r²SCAN gives SmCuIn (#189) an intraband plasma frequency Ω_p of 3.5 eV, an rms Fermi velocity of 0.47 ×10⁶ m/s, a logarithmic average phonon frequency ω_log of 10 meV, a λ-weighted rms phonon frequency √⟨ω²⟩ of 12 meV, an EPC constant λ × second moment of the phonon energy ⟨ω²⟩ of 46 meV² and a λ-weighted median phonon energy of 10 meV. r²SCAN gives the (01-18) surface of LaGd2Ni9 (R-3m) a surface formation energy of 1.65 J m⁻².